Simulation summary

ThGeN in P2$_{1}$/m, No. 11
functional: r²SCAN
Im ε$_{inter}$ at ħω = 0.5 eV: 1.1
Im ε$_{inter}$ at ħω = 0.75 eV: 2.1
Im ε$_{inter}$ at ħω = 1 eV: 1.9
Im ε$_{inter}$ at ħω = 1.25 eV: 1.4
Im ε$_{inter}$ at ħω = 1.5 eV: 1.8
Im ε$_{inter}$ at ħω = 2 eV: 4.1

La$_{2}$Mg$_{5}$Zn$_{12}$ in R-3m, No. 166
functional: r²SCAN
Im ε$_{inter}$ at ħω = 0.5 eV: 94
Im ε$_{inter}$ at ħω = 0.75 eV: 72
Im ε$_{inter}$ at ħω = 1 eV: 62
Im ε$_{inter}$ at ħω = 1.25 eV: 50
Im ε$_{inter}$ at ħω = 1.5 eV: 41
Im ε$_{inter}$ at ħω = 2 eV: 30

La2Pt3Al4Si2 in Cmmm
functional: r²SCAN
Im ε$_{inter}$ at ħω = 0.5 eV: 84
Im ε$_{inter}$ at ħω = 0.75 eV: 45
Im ε$_{inter}$ at ħω = 1 eV: 28
Im ε$_{inter}$ at ħω = 1.25 eV: 23
Im ε$_{inter}$ at ħω = 1.5 eV: 16
Im ε$_{inter}$ at ħω = 2 eV: 12

Mg$_{3}$Rh$_{2}$Ga$_{2}$ in R-3m, No. 166
functional: r²SCAN
Im ε$_{inter}$ at ħω = 3 eV: 11
Im ε$_{inter}$ at ħω = 5 eV: 7.1

Y$_{3}$Au$_{2}$Al$_{3}$ in P-62m, No. 189
functional: r²SCAN
Im ε$_{inter}$ at ħω = 0.5 eV: 52
Im ε$_{inter}$ at ħω = 0.75 eV: 50
Im ε$_{inter}$ at ħω = 1 eV: 49
Im ε$_{inter}$ at ħω = 1.25 eV: 38
Im ε$_{inter}$ at ħω = 1.5 eV: 27
Im ε$_{inter}$ at ħω = 2 eV: 15

Mg2RhAu in Fm-3m
functional: r²SCAN
Im ε$_{inter}$ at ħω = 3 eV: 12
Im ε$_{inter}$ at ħω = 5 eV: 3.3

Pd$_{6}$Sb$_{2}$Se in P-62m, No. 189
functional: r²SCAN
Im ε$_{inter}$ at ħω = 0.5 eV: 94
Im ε$_{inter}$ at ħω = 0.75 eV: 47
Im ε$_{inter}$ at ħω = 1 eV: 31
Im ε$_{inter}$ at ħω = 1.25 eV: 20
Im ε$_{inter}$ at ħω = 1.5 eV: 19
Im ε$_{inter}$ at ħω = 2 eV: 17

Ta$_{2}$GeB in P6$_{3}$/mmc, No. 194
functional: r²SCAN
Im ε$_{inter}$ at ħω = 3 eV: 18
Im ε$_{inter}$ at ħω = 5 eV: 13

Sc$_{4}$Co$_{2}$NiIr in R-3m, No. 166
functional: r²SCAN
Im ε$_{inter}$ at ħω = 3 eV: 14
Im ε$_{inter}$ at ħω = 5 eV: 12

CaNiAl$_{3}$ in P2$_{1}$/m, No. 11
functional: r²SCAN
Im ε$_{inter}$ at ħω = 0.5 eV: 65
Im ε$_{inter}$ at ħω = 0.75 eV: 49
Im ε$_{inter}$ at ħω = 1 eV: 35
Im ε$_{inter}$ at ħω = 1.25 eV: 24
Im ε$_{inter}$ at ħω = 1.5 eV: 23
Im ε$_{inter}$ at ħω = 2 eV: 17

Sc3CuAu2 in P4/mmm
functional: r²SCAN
Im ε$_{inter}$ at ħω = 3 eV: 7.5
Im ε$_{inter}$ at ħω = 5 eV: 8.3

La$_{2}$Rh$_{5}$Zn$_{12}$ in R-3m, No. 166
functional: r²SCAN
Im ε$_{inter}$ at ħω = 0.5 eV: 105
Im ε$_{inter}$ at ħω = 0.75 eV: 74
Im ε$_{inter}$ at ħω = 1 eV: 45
Im ε$_{inter}$ at ħω = 1.25 eV: 34
Im ε$_{inter}$ at ħω = 1.5 eV: 26
Im ε$_{inter}$ at ħω = 2 eV: 18

Sr$_{2}$CuAg$_{3}$Sn$_{4}$ in P-4m2, No. 115
functional: r²SCAN
Im ε$_{inter}$ at ħω = 3 eV: 12
Im ε$_{inter}$ at ħω = 5 eV: 4.7

CaAg$_{3}$Al$_{3}$ in P2$_{1}$/m, No. 11
functional: r²SCAN
Im ε$_{inter}$ at ħω = 3 eV: 12
Im ε$_{inter}$ at ħω = 5 eV: 3.7

VAl in Cmmm
functional: r²SCAN
Im ε$_{inter}$ at ħω = 3 eV: 19
Im ε$_{inter}$ at ħω = 5 eV: 7.9

Y2Ru3Ga in R-3m
functional: r²SCAN
Im ε$_{inter}$ at ħω = 0.5 eV: 79
Im ε$_{inter}$ at ħω = 0.75 eV: 69
Im ε$_{inter}$ at ħω = 1 eV: 49
Im ε$_{inter}$ at ħω = 1.25 eV: 43
Im ε$_{inter}$ at ħω = 1.5 eV: 33
Im ε$_{inter}$ at ħω = 2 eV: 21